PBEsol+DMFT run on CaCoGe (space group P4/nmm) finished: electronic heat capacity coefficient = 6.633 mJ/(mol K²)